Calculated properties

rev-vdW-DF2 run on cobalt(II) telluride (P4/nmm) finished: density of states within about 0.2 eV of the Fermi level = 1.050 states/eV per atom, mean Fermi velocity = 2.759 10⁵ m/s